Calculated properties

PBE predicts that Nd3CoB5P2 in #63 has a unit cell volume of 616.4 Å³, a number of formula units Z of 4 and a volume per atom of 14.01 Å³. MS2 gives simple cubic germanium a unit cell volume (1 atom) of 18.84 Å³. MACE-MPA-0 (machine-learned potential) predicts that TaFe4Zn in F-43m has a unit cell volume (Z = 4) of 309.3 Å³ and a volume per atom of 12.89 Å³. PBE+D3(BJ) gives Sn2SeTe3 in #156 a unit cell volume of 176.7 Å³ and a number of formula units Z of 1.